Computed values

compound, space group, system, functional, remark, result
zircon-type ScVO4, I41/amd, N on O's site, r2SCAN with HSE06 band edges, further charges may be stable, E(1+/3+) - E_VBM 1.58 eV; E_CBM - E(1+/3+) 2.58 eV
α-Al₂O₃, -, chromium dopant on an aluminum site (Cr_Al), r2SCAN with HSE06 band edges, further charges may be stable, E(2-/1-) - E_VBM 7.86 eV; E_CBM - E(2-/1-) 0.24 eV
monoclinic Ga₂O₃, -, lithium-silicon pair (Li_Ga–Si_Ga), PBE0, -, E(0/1+) - E_VBM 1.50 eV; E(1-/0) - E_VBM 1.71 eV
HgMg₃Te₄, P-43m, mercury on the magnesium site (Hg_Mg), HSE06, further charges may be stable, E(0/2+) - E_VBM 0.08 eV; E_CBM - E(0/2+) 1.91 eV
Ruddlesden-Popper HfSr₂O₄, -, "nitrogen dopant on an oxygen site (N_O), site 4c at 0 0.5 0", HSE06, "further charges may be stable; The perfect crystal gains by a distortion that a defect or a carrier set off in another calculation, so it is probably unstable at 0 K, and these numbers are for the undistorted form", E(2+/3+) - E_VBM 0.98 eV; E_CBM - E(2+/3+) 4.28 eV; E(1+/2+) - E_VBM 1.55 eV; E_CBM - E(1+/2+) 3.72 eV; E(1-/1+) - E_VBM 1.95 eV; E_CBM - E(1-/1+) 3.32 eV
beta-Ca₃N₂, -, yttrium dopant on a calcium site (Y_Ca), HSE06, further charges may be stable, E(0/1+) - E_VBM 1.70 eV; E_CBM - E(0/1+) 0.02 eV
ZnLaSbO, P4/nmm, nitrogen dopant on an oxygen site (N_O), r2SCAN with HSE06 band edges, -, E(1-/0) - E_VBM 0.01 eV; E_CBM - E(1-/0) 0.57 eV
Ge₄Se₃S, P-1, nitrogen dopant on a sulfur site (N_S), r2SCAN+rVV10 with HSE06 band edges, further charges may be stable, E(1-/0) - E_VBM 0.17 eV; E_CBM - E(1-/0) 1.28 eV
rhombohedral LaAlO3, R-3c, vacancy of Al next to a vacancy of O, r²SCAN, a level of v_Al–v_O may be missing, E(2-/1-) - E_VBM 3.45 eV; E(3-/2-) - E_VBM 3.93 eV
thortveitite (Sc₂Si₂O₇), -, cobalt dopant on a scandium site (Co_Sc), r2SCAN with HSE06 band edges, -, E(0/1+) - E_VBM 1.01 eV; E_CBM - E(0/1+) 5.38 eV
AlCu₂BSe₄, I-4, "vanadium dopant on a copper site, site 2a at 0 0 0", r2SCAN with HSE06 band edges, -, E(1+/2+) - E_VBM 0.33 eV; E_CBM - E(1+/2+) 2.31 eV; E(0/1+) - E_VBM 1.64 eV; E_CBM - E(0/1+) 1.00 eV; E(1-/0) - E_VBM 1.79 eV; E_CBM - E(1-/0) 0.84 eV
TiHfBa₂O₆, P4mm, "fluorine dopant on an oxygen site (F_O), site 1b at 0.5 0.5 0.96", r2SCAN with HSE06 band edges, further charges may be stable, E(0/1+) - E_VBM 3.48 eV; E_CBM - E(0/1+) 0.58 eV
MnAgO₄, P2₁/c, manganese self-interstitial (Mnᵢ), r2SCAN with HSE06 band edges, -, E(1+/2+) - E_VBM 0.56 eV; E_CBM - E(1+/2+) 0.88 eV; E(0/1+) - E_VBM 0.92 eV
Bi₂La₄S₉, Pnma, "tin dopant on a bismuth site (Sn_Bi), site 4c at 0.43 0.25 0.44", r2SCAN+rVV10 with HSE06 band edges, -, E(0/1+) - E_VBM 0.78 eV; E_CBM - E(0/1+) 0.93 eV; E(1-/0) - E_VBM 0.79 eV; E_CBM - E(1-/0) 0.91 eV
ZnCd₃Se₄, P-43m, hydrogen interstitial defect (Hᵢ), DD-RSH-CAM, -, E(1-/1+) - E_VBM 2.04 eV; E_CBM - E(1-/1+) 0.18 eV
Zn₂TeSe, P3m1, fluorine dopant on a tellurium site (F_Te), DD-RSH-CAM, -, E(1-/1+) - E_VBM 1.55 eV; E_CBM - E(1-/1+) 0.42 eV